[r2SCAN meta-GGA] Mg8IrIn2 [Immm]: E above hull = 12 meV atom⁻¹, E_coh = 2.52 eV atom⁻¹, DOS at the Fermi level = 0.30 per eV per atom, γ_bare = 7.8 mJ/(mol K²), theoretical density = 4.43 g cm⁻³, formation energy per atom including spin-orbit coupling = -0.194 eV atom⁻¹
[r2SCAN meta-GGA] Co5Pd intermetallic [No. 12]: E above hull = 68 meV atom⁻¹, E_coh = 4.56 eV atom⁻¹, DOS at the Fermi level = 0.78 per eV per atom, γ_bare = 11.04 mJ/(mol K²), theoretical density = 9.58 g cm⁻³
[r2SCAN meta-GGA] PdSn with Fe on 6 of 12 Pd sites (remark: it fails the test of stability): volume change on formation from the elements = -9.21 %, formation energy = -0.1470 eV/atom, energy above the convex hull of competing phases = 0.1677 eV/atom
[PBEsol+DMFT] strontium copper palladium phosphide (Sr2CuPd3P4) [No. 115]: electronic heat capacity coefficient = 9.53 mJ/(mol K²)
[PBEsol+DMFT] PdAu3Cu4Sn4 intermetallic [No. 107]: electronic heat capacity coefficient = 8.88 mJ/(mol K²)
[r2SCAN meta-GGA] Pr2Ir3Ge5 [Ibam] (remark: 4f levels left out): E above hull = 0.0 meV atom⁻¹, DOS at the Fermi level = 0.35 per eV per atom, γ_bare = 8.2 mJ/(mol K²), theoretical density = 10.86 g cm⁻³, formation energy per atom including spin-orbit coupling = -0.800 eV atom⁻¹
[r2SCAN meta-GGA] Cr4GeS8 [No. 216]: S_vib at 50 K = 17 J/(mol K), S_vib at 100 K = 74 J/(mol K), S_vib at 200 K = 207 J/(mol K), S_vib at 298 K = 313 J/(mol K), S_vib at 600 K = 524 J/(mol K), S_vib at 1000 K = 686 J/(mol K)
[r2SCAN meta-GGA] YNaSiS4 [No. 4]: isochoric heat capacity C_V at T = 50 K = 42.7 J/(mol K), isochoric heat capacity C_V at T = 100 K = 91.7 J/(mol K), isochoric heat capacity C_V at T = 200 K = 136.5 J/(mol K), isochoric heat capacity C_V at T = 298 K = 153.3 J/(mol K), isochoric heat capacity C_V at T = 600 K = 168.7 J/(mol K), isochoric heat capacity C_V at T = 1000 K = 172.2 J/(mol K)
[PBEsol+DMFT] NiO2 [Fm-3m]: electronic heat capacity coefficient = 8.028 mJ/(mol K²)
[r2SCAN meta-GGA] Mg2AgGaAl [P21/m]: E above hull = 45 meV atom⁻¹, E_coh = 2.66 eV atom⁻¹, DOS at the Fermi level = 0.25 per eV per atom, γ_bare = 2.90 mJ/(mol K²), theoretical density = 4.44 g cm⁻³
[PBEsol+DMFT] GeTiSe3 [R-3], sheet, 1 layer: electronic heat capacity coefficient = 12.110 mJ/(mol K²)
[r2SCAN meta-GGA] strontium tungsten manganese phosphide (SrWMnP2) [No. 119]: E above hull = 119 meV atom⁻¹, E_coh = 4.67 eV atom⁻¹, DOS at the Fermi level = 0.54 per eV per atom, γ_bare = 6.35 mJ/(mol K²), theoretical density = 6.72 g cm⁻³, formation energy per atom including spin-orbit coupling = -0.708 eV atom⁻¹
[r2SCAN+rVV10] Ba3In2P4 [C2/c]: S_vib at 50 K = 53.1 J/(mol K), S_vib at 100 K = 135.0 J/(mol K), S_vib at 200 K = 258.3 J/(mol K), S_vib at 298 K = 340.2 J/(mol K), S_vib at 600 K = 492.3 J/(mol K), S_vib at 1000 K = 606.6 J/(mol K)
[PET-MAD, harmonic, at constant volume, on a structure that the potential relaxed and DFT didn't] Zr2InSiN5 [No. 15]: harmonic heat capacity at 298 K by a learned potential = 159.3 J/(mol K)
[r2SCAN meta-GGA] Sc4MgPd2Zn [R-3m]: E above hull = 45 meV atom⁻¹, E_coh = 3.97 eV atom⁻¹, DOS at the Fermi level = 0.63 per eV per atom, γ_bare = 11.92 mJ/(mol K²), theoretical density = 5.27 g cm⁻³
[PBEsol+DMFT] WCo3 intermetallic, (100) surface slab, film thickness ca. 8 Å, {0001} surface in the underlying hexagonal setting: electronic heat capacity coefficient = 28.856 mJ/(mol K²)
[r2SCAN meta-GGA] MnCo2Pt8 [C2/m]: E above hull = 41 meV atom⁻¹, E_coh = 5.52 eV atom⁻¹, DOS at the Fermi level = 0.70 per eV per atom, γ_bare = 18.3 mJ/(mol K²), theoretical density = 17.91 g cm⁻³, formation energy per atom including spin-orbit coupling = -0.216 eV atom⁻¹
[r2SCAN meta-GGA] Ca3Zn6Ge5 [Pmmn]: E above hull = 45 meV atom⁻¹, E_coh = 2.84 eV atom⁻¹, DOS at the Fermi level = 0.23 per eV per atom, γ_bare = 7.7 mJ/(mol K²), theoretical density = 5.39 g cm⁻³
[r2SCAN meta-GGA] Cs2NaCoC6N6 [No. 14]: S_vib at 50 K = 77 J/(mol K), S_vib at 100 K = 171 J/(mol K), S_vib at 200 K = 317 J/(mol K), S_vib at 298 K = 426 J/(mol K), S_vib at 600 K = 650 J/(mol K), S_vib at 1000 K = 830 J/(mol K)
[r2SCAN meta-GGA] a-Fe59Co21Zr13Ga7 (remark: a learned potential made the glass): phonon entropy S_ph (T = 300 K) = 3.73 k_B per atom, zero-point energy = 34.6 meV atom⁻¹
[r2SCAN meta-GGA] ordered Ta0.25Nb0.75Cr2 [No. 156]: E above hull = 145 meV atom⁻¹, E_coh = 4.45 eV atom⁻¹, DOS at the Fermi level = 0.86 per eV per atom, γ_bare = 6.12 mJ/(mol K²), theoretical density = 8.80 g cm⁻³, formation energy per atom including spin-orbit coupling = 0.141 eV atom⁻¹
[r2SCAN meta-GGA] ordered Sn0.875Ge0.125O2 [No. 71]: 300 K volume = 11.83 Å³ per atom, density at room temperature = 6.78 g cm⁻³, static bulk modulus B_0 = 205 GPa, bulk modulus B at 0 K = 200 GPa, bulk modulus B at room temperature = 198 GPa, isobaric heat capacity at room temperature = 55.5 J/(mol K)
[r2SCAN meta-GGA] TiFe4Si3 [P4/mmm]: isochoric heat capacity C_V at T = 50 K = 8.0 J/(mol K), isochoric heat capacity C_V at T = 100 K = 54.4 J/(mol K), isochoric heat capacity C_V at T = 200 K = 133.6 J/(mol K), isochoric heat capacity C_V at T = 298 K = 165.6 J/(mol K), isochoric heat capacity C_V at T = 600 K = 190.4 J/(mol K), isochoric heat capacity C_V at T = 1000 K = 196.0 J/(mol K)
[r2SCAN meta-GGA] Y3AlC [Pm-3m]: mean linear thermal expansivity at room temperature = 7.119 ×10⁻⁶ K⁻¹, heat-capacity-weighted average of the mode Grüneisen parameters at room temperature = 1.119, heat capacity at constant pressure (300 K) = 113.25 J/(mol K), S_298.15 = 152.90 J/(mol K)
[a learned potential, harmonic, at constant volume, without any electrons' part, on a structure that the potential relaxed and DFT didn't] iron chromium vanadium oxide (Fe3CrV4O16) [No. 5]: harmonic heat capacity at 298 K by a learned potential = 437 J/(mol K)
[r2SCAN meta-GGA] lithium iridium germanide (LiIrGe) [No. 129]: E above hull = 0.0 meV atom⁻¹, E_coh = 4.70 eV atom⁻¹, DOS at the Fermi level = 0.21 per eV per atom, γ_bare = 1.50 mJ/(mol K²), theoretical density = 8.98 g cm⁻³, formation energy per atom including spin-orbit coupling = -0.492 eV atom⁻¹
[r2SCAN meta-GGA] Y-124 (Cu4YBa2O8): S_vib at 50 K = 27 J/(mol K), S_vib at 100 K = 100 J/(mol K), S_vib at 200 K = 246 J/(mol K), S_vib at 298 K = 362 J/(mol K), S_vib at 600 K = 598 J/(mol K), S_vib at 1000 K = 784 J/(mol K)
[r2SCAN meta-GGA] ZrRh5Zn2 [I4/mmm]: E above hull = 22 meV atom⁻¹, E_coh = 5.05 eV atom⁻¹, DOS at the Fermi level = 0.48 per eV per atom, γ_bare = 8.96 mJ/(mol K²), theoretical density = 10.7 g cm⁻³
[r2SCAN meta-GGA] Cu3NbTeSe3 [R3m]: S_vib at 50 K = 38.4 J/(mol K), S_vib at 100 K = 109.6 J/(mol K), S_vib at 200 K = 220.0 J/(mol K), S_vib at 298 K = 293.6 J/(mol K), S_vib at 600 K = 428.8 J/(mol K), S_vib at 1000 K = 529.6 J/(mol K)
[r2SCAN meta-GGA] MgMn2RuC [P4/mmm]: E above hull = 0.0 meV atom⁻¹, E_coh = 4.53 eV atom⁻¹, DOS at the Fermi level = 0.31 per eV per atom, γ_bare = 3.70 mJ/(mol K²), theoretical density = 6.24 g cm⁻³
[PBEsol+DMFT] vanadium telluride (V2Te) [No. 129], with the lattice vectors of Ta2Te: electronic heat capacity coefficient = 11.904 mJ/(mol K²)
[r2SCAN meta-GGA] scandium nitride (Sc8N5) [No. 166]: E above hull = 28 meV atom⁻¹, E_coh = 5.99 eV atom⁻¹, DOS at the Fermi level = 0.48 per eV per atom, γ_bare = 14.7 mJ/(mol K²), theoretical density = 3.77 g cm⁻³